First-principles data

crystal; symmetry; theory; result
Zn14AgPd; P4/mmm; r2SCAN; average volume per atom 14.2 A^3/atom
SrMg14NiO16; Pmmm; r2SCAN+U shifted to the HSE06 gap; "refractive index n along [100] at λ = 589 nm 1.77; refractive index at 589 nm for light polarized along b 1.75; RI at 589 nm (along c) 1.74"
Sn2Bi2Te5; P-3m1; r2SCAN+rVV10; "Bi 6s projected DOS at the Fermi level (states/eV per Bi atom) 0.001; Bi 6p projected DOS at the Fermi level (states/eV per Bi atom) 0.11; Sn 5s projected DOS at the Fermi level (states/eV per Sn atom) 0.006; Sn 5p projected DOS at the Fermi level (states/eV per Sn atom) 0.013; Te 5s projected DOS at the Fermi level (states/eV per Te atom) 0.005; Te 5p projected DOS at the Fermi level (states/eV per Te atom) 0.021"
TiIrAl3; Pm-3m; r2SCAN; "Bader volume averaged over Ti sites 11.8 Å³; Bader volume averaged over Ir sites 35.9 Å³; Bader volume averaged over Al sites 9.7 Å³"